Computed values

| formula | symmetry | theory | result |
|---|---|---|---|
| monoclinic KBi(IO3)4 | Cc | r²SCAN+rVV10 | lowest optical vibration at Γ 33 cm⁻¹; highest vibration at Γ, with the longitudinal shift 816 cm⁻¹; least principal static permittivity 18.52 |
| Ag2PdI6 | C2/m | r²SCAN+rVV10 | lowest optical vibration at Γ 12 cm⁻¹; highest vibration at Γ, with the longitudinal shift 199 cm⁻¹ |